{"compound": "HfNi4Cu", "space_group": "F-43m", "method": "r2SCAN", "permittivity at 633 nm (ε1)": -14, "permittivity at 633 nm (ε2)": 25}
{"compound": "Co2Ni3Ir", "space_group": "Cmmm", "method": "r2SCAN", "permittivity at 633 nm (ε1)": -9.8, "permittivity at 633 nm (ε2)": 29}
{"compound": "La2MnAgN", "space_group": "P4/mmm", "method": "r2SCAN", "permittivity at 633 nm (ε1)": 0.74, "permittivity at 633 nm (ε2)": 14}
{"compound": "Ni8AlGe2", "space_group": "C2/m", "method": "r2SCAN", "permittivity at 633 nm (ε1)": -7.2, "permittivity at 633 nm (ε2)": 16}
{"compound": "alpha-WSi2", "method": "r2SCAN", "permittivity at 633 nm (ε1)": 23, "permittivity at 633 nm (ε2)": 7.3}
{"compound": "C14 Laves phase CaCd2", "method": "r2SCAN", "permittivity at 633 nm (ε1)": -12, "permittivity at 633 nm (ε2)": 15}
{"compound": "SrPt2Zn2", "space_group": "P4/nmm", "method": "r2SCAN", "permittivity at 633 nm (ε1)": -8.0, "permittivity at 633 nm (ε2)": 19}
{"compound": "Sr3ZnGa2", "space_group": "Cmmm", "method": "r2SCAN", "permittivity at 633 nm (ε1)": -9.0, "permittivity at 633 nm (ε2)": 11}
{"compound": "V6CoSi", "space_group": "Pm-3", "method": "r2SCAN", "permittivity at 633 nm (ε1)": -10, "permittivity at 633 nm (ε2)": 34}
{"compound": "Zr2Pt2In", "space_group": "P42/mnm", "method": "r2SCAN", "permittivity at 633 nm (ε1)": 4.8, "permittivity at 633 nm (ε2)": 22}
{"compound": "MgZn5", "space_group": "Cmmm", "method": "r2SCAN", "permittivity at 633 nm (ε1)": -32, "permittivity at 633 nm (ε2)": 11}
{"compound": "Mg3Cu2Zn9", "space_group": "Immm", "method": "r2SCAN", "permittivity at 633 nm (ε1)": -20, "permittivity at 633 nm (ε2)": 15}
{"compound": "NiGa3", "space_group": "Pnma", "method": "r2SCAN", "permittivity at 633 nm (ε1)": -5.9, "permittivity at 633 nm (ε2)": 33}
{"compound": "MgTiRhIr", "space_group": "F-43m", "method": "r2SCAN", "permittivity at 633 nm (ε1)": 3.3, "permittivity at 633 nm (ε2)": 18}
{"compound": "BaAu6Si2", "space_group": "P4/mmm", "method": "r2SCAN", "permittivity at 633 nm (ε1)": -3.4, "permittivity at 633 nm (ε2)": 19}
{"compound": "Mg2Ru5AlP2", "space_group": "P4/mbm", "method": "r2SCAN", "permittivity at 633 nm (ε1)": 4.4, "permittivity at 633 nm (ε2)": 13}
{"compound": "YPt4Zn", "space_group": "F-43m", "method": "r2SCAN", "permittivity at 633 nm (ε1)": 2.7, "permittivity at 633 nm (ε2)": 24}
{"compound": "AcCuSb2", "space_group": "P4/nmm", "method": "r2SCAN+rVV10", "permittivity at 633 nm (ε1)": 7.8, "permittivity at 633 nm (ε2)": 11}
{"compound": "ordered NiGe0.5Si0.5", "space_group": "P21/m", "method": "r2SCAN", "permittivity at 633 nm (ε1)": 5.3, "permittivity at 633 nm (ε2)": 24}
{"compound": "Li13Sn5", "space_group": "P-3m1", "method": "r2SCAN", "permittivity at 633 nm (ε1)": 0.99, "permittivity at 633 nm (ε2)": 11}
{"compound": "Ba2PtAuIn4", "space_group": "Amm2", "method": "r2SCAN", "permittivity at 633 nm (ε1)": -0.93, "permittivity at 633 nm (ε2)": 17}
{"compound": "Y2Ni6SiB", "space_group": "R-3m", "method": "r2SCAN", "permittivity at 633 nm (ε1)": -6.8, "permittivity at 633 nm (ε2)": 14}
{"compound": "Y2MgSe3", "space_group": "I4/mmm", "method": "r2SCAN", "permittivity at 633 nm (ε1)": 2.0, "permittivity at 633 nm (ε2)": 6.9}
{"compound": "Ho3Tl5", "space_group": "Cmcm", "method": "r2SCAN", "permittivity at 633 nm (ε1)": -6.9, "permittivity at 633 nm (ε2)": 22}